First-principles data

trigonal Mg2STe in P3m1 / PET-MAD-S 1.6 (machine-learned potential) / cell volume V: 333.2 Å³ / number of formula units Z: 3 / volume per atom: 27.76 Å³
tetragonal Nb2Co5NiAl4 in I4/mmm / r2SCAN+rVV10 / cell volume V (24 atoms): 290.4 Å³
hexagonal BaGaSi in P-6m2 / DFT-PBEsol / cell volume V (3 atoms): 77.48 Å³
hexagonal Ac3Pt5 in P-62m / DFT-r2SCAN / cell volume V: 193.7 Å³ / number of atoms in the cell: 8
orthorhombic Ga5As4Sb in Imm2 / DFT-PBEsol / cell volume V: 481.3 Å³ / number of formula units Z: 2 / volume per atom: 24.07 Å³
hexagonal Hf2CPo in P6_3/mmc / DFT-r2SCAN / cell volume V (Z = 2): 147.4 Å³
monoclinic BaNb2O6 in C2/m / DFT-PBEsol / cell volume V (18 atoms): 277.7 Å³
monoclinic Fe2O(AsO4) in C2/c / r2SCAN+U / cell volume V (Z = 4): 385.6 Å³ / volume per atom: 12.05 Å³